Calculations on the sodium-nitrogen pair (Na_Mg–N_O) in MgO (magnesia) (Fm-3m, no. 225) with HSE06 (remark: N_O–Na_Mg(+4) may not be converged) yield a magnetic moment (q = +4) of 0 μ_B.
With HSE06, we obtain for the scandium-aluminum pair (Sc_Hf–Al_Hf) in polar orthorhombic hafnium dioxide (Pca21, no. 29) a magnetic moment (q = -2) of 0 μ_B.